First-principles data

Task: estimate the rVV10 result for Mn2CoGe in P4/mmm, no. 123 (+3% biaxial strain in the (001) plane, other dimensions held).
Answer: orbital moment m_orb of the most strongly magnetic element 0.018 Bohr magnetons, total energy per atom referenced to zero strain 25.31 meV atom⁻¹ and ⟨σ∥⟩ (tension positive) 9.836 GPa